r²SCAN predicts that RbPuWO$_6$ [Imma, no. 74] has a formation energy from the elements of -2.6 eV atom⁻¹.

r²SCAN gives Nb$_3$N$_2$ [R-3c, no. 167] a G-modulus of 130 GPa and a Young's modulus E of 339 GPa.

HSE06 gives Hg2TeSe [I-42d] a computed band gap including spin-orbit coupling of 0.00 eV.

r²SCAN gives BaBi2Se4 [Imma] a volume of 34 Å3/atom.

r²SCAN+U gives Li$_2$MnHfO$_4$ [I-4m2, no. 119] an electron DOS effective mass of 1.4 m_0, an effective density of states at the conduction band edge at room temperature of 4.3e+19 per cm³, a spacing of the two lowest conduction bands in the spin channel of the CBM of 0.75 eV, a hole mass of 14 m_0, a DOS effective mass m*$_{DOS}$ (holes) of 19 m_0 and an effective density of states in the valence band at room temperature of 2e+21 per cm³.

r²SCAN gives Ca$_3$Au$_4$Bi [R-3m, no. 166] a density of states at the Fermi level of 0.39 per eV per atom.

r²SCAN+U and HSE06 predicts that Na2Mn(SO4)2·4H2O [P21/c] has a strongest infrared line wavenumber of 3472 cm^-1, a maximum IR mode intensity of 2604 km/mol, an infrared intensity sum of 19306 km/mol and a wavenumber of the highest-lying longitudinal polar phonon of 3528 cm^-1.

r²SCAN+rVV10 gives I4/mmm Sr2ZnN2(001) on Pnma CaTiO3(010) a work of separation of 3.04 J/m², a shortest interatomic distance across the interface of 2.07 Å and a potential step due to the interface dipole of -3.97 eV.

r²SCAN predicts that orthorhombic perovskite TbScO$_3$ has a G-modulus of 90 GPa and a Young's modulus E of 232 GPa.

r²SCAN gives ThNi2Al3 [P6/mmm] a bare Drude plasma energy of 4.85 eV, a lowest bare plasma energy over all polarisations of 4.45 eV, a lowest plasmon frequency of 15.29 eV, a solar-weighted absorptance of an optically thick sample of 43 %, a luminous transmittance T$_{lum}$ for a 10 nm thin film of 25 % and an energy width ΔE of the hyperbolic window of 0.00 eV.

r²SCAN+rVV10 gives melt-quenched amorphous Si-Na-Li-O (cation ratio Si:Na:Li = 62:20:18) (remark: a learned potential made the glass; this method failed its lab check; its conductivities tend to be low) a thermal conductivity at 100 K from Allen-Feldman theory of 0.436 W/(m·K), a thermal conductivity at 150 K from Allen-Feldman theory of 0.601 W/(m·K), a thermal conductivity at 200 K from Allen-Feldman theory of 0.714 W/(m·K), a thermal conductivity at 250 K from Allen-Feldman theory of 0.795 W/(m·K), a thermal conductivity at 400 K from Allen-Feldman theory of 0.937 W/(m·K) and a thermal conductivity at 500 K from Allen-Feldman theory of 0.989 W/(m·K).

r²SCAN gives BaAs$_3$ [C2/m, no. 12] a DOS within ~0.2 eV of E$_F$ of 0.054 states/eV per atom.

r²SCAN+rVV10 gives In$_7$S$_{10}$ [R32, no. 155] (at 600 K) a lattice contribution to the thermal conductivity of 0.63 W/(m·K), a lattice thermal conductivity κ$_l$ in the absence of isotopic disorder of 0.63 W/(m·K), a phonon thermal conductivity κ$_{ph}$ in grains of size 100 nm of 0.51 W/(m·K), a phonon thermal diffusivity of 0.41 mm²/s, a C$_V$/V of 1.54 MJ/(m³ K) and a heat-capacity-weighted phonon–phonon linewidth in per cent of frequency of 6.6.

r²SCAN predicts that Ca$_2$ZnAl$_6$ [C2/m, no. 12] has a shortest Zn–Al distance of 2.59 Å, a smallest aluminum–aluminum separation d$_{min}$ of 2.67 Å and a shortest Ca–Al distance of 3.14 Å.

r²SCAN predicts that HfNbB$_4$ [Immm, no. 71] has a product of resistivity and electron mean free path along the least favourable axis of 10.9 ×10⁻¹⁶ Ω m².

PBEsol predicts that a Ge dopant on a Ga site (GeGa) in GaAl$_3$N$_4$ [P2$_1$, no. 4] (1 in 4) has a substitution energy E$_{sub}$ of 2.8 eV.

evGW0@r²SCAN predicts that CaCdC2O6 [R-3] has a computed direct gap E$_g$,dir of 7.525 eV.

PBEsol gives Ni$_2$Fe [P2/m, no. 10] (+1.8% shear strain between [010] and [001]) a DOS within ~0.2 eV of E$_F$ of 0.925 states/eV per atom, a spin polarization ratio near the Fermi energy of -63.08 %, a largest atomic spin magnetic moment of 2.593 μB, an E$_{strained}$ − E$_{unstrained}$ of 0.835 meV/atom and a shearing stress (τ) of 1.389 GPa.

r²SCAN gives Cs$_4$Cu$_3$F$_{10}$ [C2, no. 5] a G-modulus of 13.8 GPa, a Young's modulus E of 36.2 GPa, a ν of 0.31, a crystal density of 4.86 g/cc, a bulk modulus under hydrostatic loading of 31.2 GPa and a universal anisotropy of 0.35.

PBEsol+D3(BJ) gives Ba$_2$AgCuBi$_2$ [P-6m2, no. 187] a formation energy from the elements of -0.6 eV atom⁻¹.

B3LYP gives kagome metal CsTi$_3$Bi$_5$ a volume of 34 Å3/atom.

LDA predicts that CsLiLaRuO6 [F-43m] has a DOS within ~0.2 eV of E$_F$ of 0.509 states/eV per atom.

r²SCAN gives NbRh$_3$ [Pm-3m, no. 221] an electric field gradient (EFG) V$_{zz}$ at niobium nuclei of 0.00 ×10²¹ V/m², an electric field gradient (EFG) V$_{zz}$ at rhodium nuclei of -3.19 ×10²¹ V/m² and an EFG asymmetry parameter η at the Rh site of 0.00.

r²SCAN gives YRhGe$_3$ [Pmn2$_1$, no. 31] an electric field gradient (EFG) V$_{zz}$ at yttrium nuclei of -5.85 ×10²¹ V/m², an EFG asymmetry parameter η at the Y site of 0.73, an electric field gradient (EFG) V$_{zz}$ at rhodium nuclei of -3.58 ×10²¹ V/m² and an EFG asymmetry parameter η at the Rh site of 0.65.

r²SCAN+rVV10 predicts that the 119Sn Mössbauer effect in Rb$_4$Mg$_3$SnCl$_{12}$ [Im-3m, no. 229] has a Sn isomer shift δ (vs. CaSnO$_3$ or SnO$_2$) of 4.44 mm/s and a tin quadrupole splitting Δ of 0.00 mm/s.

r²SCAN+rVV10 predicts that the NbN(10-10) [P-6m2]/CuAlTe$_2$(110) [I-42d] interface (remark: this method failed a lab check: work of separation) has a work of separation of 0.68 J/m².

r²SCAN and HSE06 gives AgP$_2$O$_6$ [Cmcm, no. 63] an electronic contribution to the dielectric constant of 3.72, an ionic permittivity of 4.30, a refractive index n of 1.93, a linear birefringence of 0.465, a R (below E$_g$) of 0.100 and an electronic polarisability of 12.9 Å³ per formula unit.

r²SCAN predicts that Ti2Fe2Ir2ZnAl [P-4m2] has a volume of 13 Å3/atom.

r²SCAN predicts that Fe$_6$Ge$_2$B [P-62m, no. 189] has a magnetization M of 1.5 μ_B/atom.

r²SCAN gives ZrNiBN [P4/nmm, no. 129] an electric field gradient (EFG) V$_{zz}$ at nitrogen nuclei of -1.55 ×10²¹ V/m², an EFG asymmetry parameter η at the N site of 0.00, a N quadrupolar coupling magnitude of 0.767 MHz and a highest nuclear quadrupole resonance frequency of nitrogen of 0.575 MHz.

r²SCAN+U+rVV10 predicts that V$_3$OF$_{11}$ [P2$_1$, no. 4] has a m$_h$* (∥ layers) of 7.8 m_0, a DOS effective mass m*$_{DOS}$ (holes) of 19 m_0, an effective density of states in the valence band at room temperature of 2.2e+21 per cm³, a VB1–VB2 splitting in the spin channel of the VBM of 0.00 eV and a splitting between the highest spin-up and highest spin-down valence states of 0.00 eV.

r²SCAN predicts that Pm(SeO3)Cl [Pnma] (remark: 4f levels left out) has a hull distance of 0.0 meV/atom and a crystal density of 4.27 g/cc.